DFT results

We ran HSE06 with spin–orbit coupling on electrons in HgCd3Te4 (P-43m) and found that its largest ratio of power factor to scattering time at 900 K with a thermopower of at least 100 μV/K in magnitude is 5.4 ×10¹⁰ W/(m K² s).